- MnO6Sn2Zn (R3), at 300 K: r2SCAN+U phonon frequency at 50% of cumulative κ_lat (grain size 100 nm) 76 cm^-1, phonon frequency at 90% of cumulative κ_lat (grain size 100 nm) 206 cm^-1
- PS2ScSe2 (P-1), at 300 K: r2SCAN+rVV10 phonon frequency at 50% of cumulative κ_lat (grain size 100 nm) 41 cm^-1, phonon frequency at 90% of cumulative κ_lat (grain size 100 nm) 110 cm^-1
- Ba2Cu(PO4)2 (C2/m), at 300 K: DFT-r2SCAN phonon frequency at 50% of cumulative κ_lat (grain size 100 nm) 61 cm^-1, phonon frequency at 90% of cumulative κ_lat (grain size 100 nm) 204 cm^-1
- O6PtSrTe (P312), at 300 K: DFT-r2SCAN phonon frequency at 50% of cumulative κ_lat (grain size 100 nm) 81 cm^-1, phonon frequency at 90% of cumulative κ_lat (grain size 100 nm) 209 cm^-1
- digallium tritelluride (Imm2), at 300 K: r2SCAN+rVV10 phonon frequency at 50% of cumulative κ_lat (grain size 100 nm) 44 cm^-1, phonon frequency at 90% of cumulative κ_lat (grain size 100 nm) 78 cm^-1
- wollastonite-1A (calcium metasilicate), at 600 K: DFT-r2SCAN phonon frequency at 50% of cumulative κ_lat (grain size 100 nm) 79 cm^-1, phonon frequency at 90% of cumulative κ_lat (grain size 100 nm) 463 cm^-1
- ordered MgTe0.5Se0.5 (I-42d), at 300 K: r2SCAN+rVV10 phonon frequency at 50% of cumulative κ_lat (grain size 100 nm) 53 cm^-1, phonon frequency at 90% of cumulative κ_lat (grain size 100 nm) 101 cm^-1
- fergusonite erbium niobate, at 300 K: DFT-r2SCAN phonon frequency at 50% of cumulative κ_lat (grain size 100 nm) 85 cm^-1, phonon frequency at 90% of cumulative κ_lat (grain size 100 nm) 364 cm^-1
- alpha-cobalt metavanadate (C2/m), at 300 K: r2SCAN+U phonon frequency at 50% of cumulative κ_lat (grain size 100 nm) 114 cm^-1, phonon frequency at 90% of cumulative κ_lat (grain size 100 nm) 599 cm^-1
- Bi2MgMnO6 (R3), at 300 K: r2SCAN+U phonon frequency at 50% of cumulative κ_lat (grain size 100 nm) 56 cm^-1, phonon frequency at 90% of cumulative κ_lat (grain size 100 nm) 232 cm^-1
- AsGd2O8V (I-4m2), at 300 K: DFT-r2SCAN phonon frequency at 50% of cumulative κ_lat (grain size 100 nm) 72 cm^-1, phonon frequency at 90% of cumulative κ_lat (grain size 100 nm) 166 cm^-1
- AuInTe2 (I-42m), at 300 K: r2SCAN+rVV10 phonon frequency at 50% of cumulative κ_lat (grain size 100 nm) 25 cm^-1, phonon frequency at 90% of cumulative κ_lat (grain size 100 nm) 52 cm^-1